Computed values

formula  symmetry  functional  result
ZnGa2GeN4  Pmn21  r2SCAN meta-GGA  cell volume 182.6 Å³; number of atoms in the cell 16
CKP  #9  DFT-LDA  cell volume V 306.0 Å³; number of atoms in the cell 12
C12H9BrCl2N2O4  #2  r2SCAN+rVV10  unit cell volume 703.2 Å³; number of atoms in the cell 60; volume per atom 11.72 Å³
GaRu2Sc3  #123  DFT (PBEsol)  cell volume V 100.0 Å³; number of formula units Z 1